DFT results

1. NV⁻ center in 3C-SiC with 2.7% ¹³C and 7% ²⁹Si under (+2, +2, +2)% strain: r²SCAN broken-symmetry total energies energy of the S = 0 state relative to the S = 1 state 0.19 eV
2. NV⁻ center in 3C-SiC with 0.53% ¹³C and 3.8% ²⁹Si under (+2, +2, +2)% strain: r²SCAN with broken-symmetry determinants energy of the S = 0 state relative to the S = 1 state 0.19 eV